Calculated properties

MgNi2 (P63/mmc) by r2SCAN + SOC -> magnetocrystalline anisotropy constant 0.14 MJ/m³, E_MCA 0.016 meV per magnetic atom, spin contribution to the magnetization 0.24 T
K₃Na₃CrBr₈ (C2/m, monoclinic) by r2SCAN + SOC -> magnetocrystalline anisotropy constant 0.065 MJ/m³, E_MCA 0.19 meV per magnetic atom, spin contribution to the magnetization 0.10 T
LaFe₄Sn₆ (I4̄2m, tetragonal) by r2SCAN + SOC -> magnetocrystalline anisotropy constant -0.77 MJ/m³, E_MCA -0.28 meV per magnetic atom, spin contribution to the magnetization 0.49 T
ZrMn₂ (P6₃/mmc, hexagonal) by r2SCAN + SOC -> magnetocrystalline anisotropy constant 0.62 MJ/m³, E_MCA 0.097 meV per magnetic atom